the Bethe-Salpeter equation (on r2SCAN's bands, from G0W0's gap) gives monoclinic NaDy2NbO6 (sodium dysprosium niobium oxide) [P21/c] (gap: G0W0) (remark: 4f levels left out) a calculated optical gap (first bright exciton, based on the G₀W₀ band gap) of 4.80 eV.